monoclinic Ca3Au4Sn2 in C2/m, No. 12 by r²SCAN -> density of states at the Fermi energy 0.39 per eV per atom
ScRhCuGa in F-43m by r²SCAN -> density of states at the Fermi energy 0.53 per eV per atom
Pt2NiSi in Fmmm by r²SCAN -> density of states at the Fermi energy 0.26 per eV per atom
TiAgAl in Imma by r²SCAN -> density of states at the Fermi energy 0.48 per eV per atom